DFT results

Task: estimate the r2SCAN meta-GGA result for Ta6WCo5 (Immm) (remark: not the ground state).
Answer: density of states N(E) averaged over approximately EF ± 0.4 eV 0.472 states/eV per atom, spin polarization near EF 50.80 % and maximum local spin moment 1.653 μB

Q: What does SOGGA11 give for neutral antisite Al on the Co sublattice (Al_Co) (next to 8 Co and 4 Nb) in TiNbCo5Al (P4/mmm) (32-atom simulation cell)?
A: The density of states N(E) averaged over approximately EF ± 0.4 eV is 0.572 states/eV per atom, the total spin moment per cell is 0.002 μB and the maximum local spin moment is 0.001 μB.

Task: estimate the HSE06 hybrid DFT result for Cu3AsS4 (I-42m).
Answer: density of states N(E) averaged over approximately EF ± 0.4 eV 0.013 states/eV per atom

Q: What does DFT (PBEsol) give for Co at the Pd position (Co_Pd) (12-fold site) in La3Pd5Si (C2/m) (1 of 20 replaced)?
A: The density of states N(E) averaged over approximately EF ± 0.4 eV is 0.571 states/eV per atom, the spin polarization near EF is -2.84 %, the total spin moment per cell is 0.326 μB and the maximum local spin moment is 0.388 μB.

Q: What does DFT (PBEsol) give for SrCa3Rh6Mg2 (R3m) (remark: doubtful: the average over energy may be far from the value at the Fermi level itself, and can even change the other way)?
A: The density of states N(E) averaged over approximately EF ± 0.4 eV is 0.930 states/eV per atom.

Task: estimate the vdW-DF2 result for TaNb2Mo3 (P4/mmm).
Answer: density of states N(E) averaged over approximately EF ± 0.4 eV 0.727 states/eV per atom

Task: estimate the LAK result for YbPtSb (F-43m).
Answer: density of states N(E) averaged over approximately EF ± 0.4 eV 0.644 states/eV per atom

Task: estimate the HSE06 hybrid DFT result for As at the Ge position (As_Ge) (next to 4 Ni, 4 Pd and 1 Ti) in TiPdNi2Ge2 (P4mm) (1 of 8 replaced).
Answer: density of states N(E) averaged over approximately EF ± 0.4 eV 0.322 states/eV per atom, spin polarization near EF 1.19 %, total spin moment per cell 7.412 μB and maximum local spin moment 0.863 μB